First-principles data

compound  space group  method  remark  result
tetragonal Ba₃BN₃  P4/mmm  DFT (r2SCAN)  has imaginary modes  electronic part of the relative permittivity (ε_el) 5.66; optical index n 2.38; Δn 0.477; sub-bandgap reflectance 0.167; α_e 21.4 Å³ per formula unit; ω_LO,max 1704 1/cm
tetragonal SrK₂P₄O₁₂  I4̄  DFT (r2SCAN)  -  electronic part of the relative permittivity (ε_el) 2.35; lowest zone-centre optical mode frequency 68 1/cm; top of the phonon spectrum at Γ with the LO–TO correction applied 1329 1/cm
trigonal CrMnLaO₆  P3̄1c  r2SCAN+U and HSE06  -  electronic part of the relative permittivity (ε_el) 6.09; phonon contribution to the static permittivity 22.8; optical index n 2.47; Δn 0.437; sub-bandgap reflectance 0.179; α_e 16.5 Å³ per formula unit
α-Hg₃S₂Cl₂  -  hybrid DFT (HSE06)  -  electronic part of the relative permittivity (ε_el) 4.68; optical index n 2.16; Δn 0.000; sub-bandgap reflectance 0.135; α_e 23.5 Å³ per formula unit